| crystal | symmetry | theory | result |
|---|---|---|---|
| Ta<sub>8</sub>Mn | I4/mmm | DFT (r2SCAN) | formation energy 0.0 eV/atom |
| Pt(100) (Fm-3m) covered by NbC(100) (Fm-3m) | - | r2SCAN+rVV10 | separation work 3.46 J/m2; shortest interatomic distance across the interface 2.14 angstrom; contact potential difference -2.13 eV |